Ir₇Sc₄Si₆ (Im-3m) / DFT (r2SCAN) (remark: without LO-TO splitting) / maximum zone-center phonon frequency (no LO-TO splitting) 399 cm-1
Ca3HfZr2N6 (C2/m), electrons / HSE06 + SOC / Seebeck coefficient (1e+18 cm⁻³ doping, 900 K) -616 μV K⁻¹ / Seebeck coefficient (1e+19 cm⁻³ doping, 900 K) -419 μV K⁻¹ / Seebeck coefficient (1e+20 cm⁻³ doping, 900 K) -227 μV K⁻¹ / Seebeck coefficient (1e+21 cm⁻³ doping, 900 K) -76 μV K⁻¹
AgBiMg (R3m) / r²SCAN+rVV10 / unscreened Drude plasma frequency ħω_p 3.48 eV / minimum unscreened ħω_p over polarizations 3.25 eV / lowest plasmon excitation energy 10.52 eV / plasmonic quality factor −ε1/ε2 at 633 nm 0.01 / fraction of incident sunlight absorbed by an opaque specimen 45 % / visible transmittance T_vis at a film thickness of 10 nm 21 %
AgO₃P (P2₁/c), substitutional nitrogen impurity at the oxygen site, Wyck. 4e, frac. coords [0.43, 0.63, 0.29] / r²SCAN with HSE06 band edges (remark: further charges may be stable) / zero-phonon energy for electron capture at a centre of charge 0 2.58 eV / Franck-Condon shift dFC for capture of an electron by a center of charge 0 0.78 eV / mean phonon energy ħω for electron capture at q = 0 65 meV / classical CC-diagram barrier to nonradiative electron trapping by a defect of charge 0 1.03 eV / free-to-bound emission peak (radiative electron capture, initial q = 0) 1.80 eV / FWHM at 300 K of the luminescence from electron capture by a centre of charge 0 0.58 eV
Ir₃Rh₃Zr₂ (Pmmm) / DFT (r2SCAN) / small-sphere absorption in water over the 400–700 nm range 11 μm²/μm³ / small-sphere absorption in water over the 700–1350 nm range 3.7 μm²/μm³
KO₂Sc (P6₃/mmc) / HSE06+BSE / lowest direct exciton binding energy 0.839 eV / optical gap (lowest bright exciton) 5.209 eV / BSE refractive index at 589 nm 2.031
Au₄Cu₂GaSb (R-3m) / DFT (r2SCAN) / Drude plasma frequency 5.95 eV / rms Fermi velocity ⟨v_F²⟩^(1/2) 8.57 ×10⁵ m/s / resistivity–mean free path product (ρλ) 12.9 ×10⁻¹⁶ Ω m² / lowest plasma frequency ωp 5.57 eV / largest intraband plasma frequency 6.13 eV / resistivity scaling figure of merit ρλ for the best axis 12.0 ×10⁻¹⁶ Ω m²
BaNiO₆SrW (F-43m) / r²SCAN+U+rVV10 / D_calc 7.40 g/cm³ / energy relative to competing phases 11 meV per atom
AuSn (I4/mmm) / DFT (r2SCAN) / N(EF) 0.45 per eV per atom
CoGe₂ (Pnnm) / DFT (r2SCAN) / elastic shear modulus 60.7 GPa / Young modulus 154 GPa / lateral contraction ratio ν 0.27 / D_calc 7.33 g/cm³ / bulk modulus −V(∂P/∂V) 106 GPa / universal anisotropy index A^U 1.8; vs lab value: CoGe2 (face-centered orthorhombic): density 7.5 g/cm³
Ni₂Y₅Zn (I4/mcm) / DFT (r2SCAN) / yttrium 4d density of states at the Fermi energy per eV per yttrium atom 1.10 / nickel 3d density of states at the Fermi energy per eV per nickel atom 0.33 / zinc 3d density of states at the Fermi energy per eV per zinc atom 0.013
NbWO5 (C2/m) / r²SCAN+U / magnetization M 0.0 μ_B/atom
Al₂GaIn₂Sb₅ (R3m) / hybrid DFT (HSE06) / calculated band gap 0.6 eV
Ag₃SbSn (P2₁/m) / DFT (r2SCAN) / Bader volume averaged over Ag sites 19.0 Å3 / Bader volume averaged over Sn sites 22.8 Å3 / Bader volume averaged over Sb sites 27.7 Å3
PtRh₂W (Ama2) / DFT (r2SCAN) / Re(ε) at 633 nm 17 / optical dielectric constant (imaginary part, 633 nm) 41
Cu2ZnO4 (I41/amd), at 600 K / DFT (r2SCAN) / cubic anharmonicity of the forces at classical thermal amplitudes as a percentage of the harmonic term 24 / four-phonon share of heat-carrying phonon scattering in per cent 13 / coherences' conductivity κC as a percentage of total lattice thermal conductivity 6
CaIn2As2 (R-3m), at 600 K / r²SCAN+rVV10 / cubic anharmonicity of the forces at classical thermal amplitudes as a percentage of the harmonic term 29 / four-phonon share of heat-carrying phonon scattering in per cent 12 / coherences' conductivity κC as a percentage of total lattice thermal conductivity 6
AgCu2AsS4 (I-42m), Si on As's site / r²SCAN with HSE06 band edges / (0/−) defect level above the top of the valence band 0.04 eV / (0/−) defect level below the bottom of the conduction band 1.16 eV
AtBr₂Y (C2/m) / r²SCAN+rVV10 / ΔEf -1.9 eV per atom
GeO₈Zr₃ (P-43m) / DD-r²SCANH / calculated band gap 6.4 eV
AcCl₃ (P6₃/m) / r²SCAN+rVV10 / dE_g/dP -11.6 meV/GPa / calculated ∂Eg/∂(ln V) 0.36 eV / calculated hydrostatic deformation potential of the lowest direct gap (dE/d ln V) 0.99 eV / bulk modulus −V(∂P/∂V) 30.9 GPa
NdNiGa2 (Cmmm) / DFT (r2SCAN) / hyperbolic spectral bandwidth Δ(ħω) 0.00 eV / average interband dielectric loss factor ε″ over the 800–2500 nm band 26
BaTi5O11 (P21/c), holes / hybrid DFT (HSE06) / Seebeck coefficient (1e+18 cm⁻³ doping, 300 K) 632 μV K⁻¹ / Seebeck coefficient (1e+19 cm⁻³ doping, 300 K) 435 μV K⁻¹ / Seebeck coefficient (1e+20 cm⁻³ doping, 300 K) 243 μV K⁻¹
wurtzite GaN (P63mc), Al on Ga's site next to F on N's site / hybrid DFT (HSE06) / (2+/0) defect level above the top of the valence band 2.56 eV / (2+/0) defect level below the bottom of the conduction band 0.64 eV